First-principles data

rock-salt LaAs (Fm-3m) was studied in DFT (PBEsol), where its B0 equals 71 GPa. In experiments on it, the bulk modulus is 92 GPa.
Within DFT (PBEsol), CMgN2 (R-3m, No. 166) is found to have a C33 of 382.1 GPa, a C44 of 3.13 GPa and a Hill-averaged Poisson ratio of 0.383.
Within r2SCAN+U, Ca3Co5O10 (Cm, No. 8) is found to have a maximum local magnetic moment of 0.87 μB, a volume magnetization μ0M of 0.06 T and an E(lowest non-FM order) − E(FM) of 2 meV per magnetic atom.
Within PET-OMat-S (machine-learned potential), SrPdPt (P-4m2) (2 + 2 superlattice) is found to have a Hill shear modulus of 38.73 GPa, a Young's modulus E in the Hill approximation of 102.3 GPa, a Hill-averaged Poisson ratio of 0.320, a polycrystalline longitudinal sound velocity of 3.742 km/s, a S-wave velocity of the polycrystalline material of 1.923 km/s and a Debye temperature from elastic constants of 234.1 K.
Within r2SCAN meta-GGA, BeCaSi2SrZn (P2_1/m, No. 11) (treated as non-magnetic) is found to have a formation energy of -0.4 eV/atom.
Within r2SCAN meta-GGA, CsCrO2 (I-4) is found to have a formation energy of -1.9 eV/atom.
ordered Mg0.2Zn0.8Cl2 (R-3m, No. 166) was studied in G0W0@r2SCAN (with r2SCAN's spin-orbit coupling added), where its calculated smallest direct gap from G0W0 with spin-orbit coupling equals 6.93 eV and its calculated offset of the smallest direct gap above the band gap in G0W0 with SOC equals 0.02 eV.
Within MACE-MPA-0 (machine-learned potential), CdPb3 (Pm-3m, No. 221) is found to have an enthalpy of mixing ΔH_mix with respect to pure Fm-3m lead and Fm-3m cadmium of 31.71 meV atom⁻¹.
BeBr5LiPd (Pm, No. 6) was studied in r2SCAN+rVV10, where its interlayer sliding barrier equals 1.68 meV/Å² and its energy barrier for interlayer sliding at the more resistant gap if two exist equals 1.68 meV/Å².
CHfNZr (Pm, No. 6) (2/2 SL) was studied in PET-MAD-S 1.6 (machine-learned potential), where its B0 equals 210 GPa.
Within DFT (PBEsol), F2FeO2Sb (C2/c, No. 15) (biaxially strained by +2% in the (100) plane) is found to have a highest spin moment of any atom of 3.718 μB, an energy difference ΔE with respect to the unstrained lattice of 3.137 meV atom⁻¹ and a mean in-plane stress σ∥ (positive = tensile) of 2.238 GPa.
Within r2SCAN meta-GGA, FeGeMn2 (I4/mmm, No. 139) is found to have a formation energy of -0.1 eV/atom.
Within r2SCAN meta-GGA, calcite-type CCdO3 is found to have a crystal density of 4.98 g cm⁻³, a formation energy ΔEcp relative to the most competing phases of -186 meV atom⁻¹ and a crystal binding energy relative to isolated atoms of 4.95 eV/atom. Measurements on it find a density of 5.0265 g/cm³ (otavite, X-ray).
NaCl-type SeY was studied in PET-OMAD-S (machine-learned potential), where its Hill shear modulus equals 24.12 GPa, its Young's modulus E in the Hill approximation equals 65.51 GPa, its C11 equals 201.4 GPa, its C12 equals 14.75 GPa, its C44 equals 4.93 GPa and its Hill-averaged Poisson ratio equals 0.358.
CuF2 (Pna2_1, No. 33) was studied in r2SCAN meta-GGA, where its largest altermagnetic band splitting equals 0.15 eV, its average altermagnetic spin splitting equals 0.019 eV and its stabilization energy of the best altermagnetic state over the best non-altermagnetic state equals 3.9 meV per magnetic atom.
Within DFT (PBEsol), OSeZn2 (P-4m2, No. 115) is found to have a crystal density of 5.695 g cm⁻³, an average nearest-neighbor distance ⟨dNN⟩ of 2.134 Å, a mean interatomic distance between selenium and its 4 nearest neighbouring atoms of 2.388 Å and a mean interatomic distance between oxygen and its 4 nearest neighbouring atoms of 2.049 Å.
BaMg2P2 (P-3m1, No. 164) was studied in r2SCAN, of the electrons alone, at long wavelengths, where its n_max − n_min equals 0.049 and its real part of the refractive index equals 2.690.
P2Rb2Si (Ibam, No. 72) was studied in r2SCAN+rVV10, where its min ω_opt(Γ) equals 61 cm-1 and its highest zone-centre vibrational frequency including the LO shift equals 490 cm-1.
ordered Hf0.5Zr0.5N (P4/mmm, No. 123) was studied in r2SCAN meta-GGA, where its C13 equals 119.9 GPa, its C33 equals 585.8 GPa, its C44 equals 126.0 GPa, its direction-averaged ωp equals 9.096 eV, its ħω_p,ab equals 9.095 eV and its Drude plasma energy ħω_p along the c axis equals 9.100 eV.
Within r2SCAN meta-GGA, Fe6Ga6Hf (Immm, No. 71) is found to have a formation energy of -0.2 eV/atom.
Within r2SCAN+rVV10, Cs2CaH4 (I4/mmm) is found to have a crystal density of 3.24 g cm⁻³, a formation energy ΔEcp relative to the most competing phases of -3 meV atom⁻¹ and a crystal binding energy relative to isolated atoms of 2.35 eV/atom.
Within DFT (PBE), GePbSi14 (P-42m, No. 111) (-0.8% [001] uniaxial strain) is found to have a volume per atom of 22 A^3/atom.
TiNbO4 (Cmmm) was studied in DFT (PBEsol), where its volume per atom equals 11 A^3/atom.
Y2Co3Al (P3121) was studied in r2SCAN meta-GGA, where its formation energy equals -0.2 eV/atom.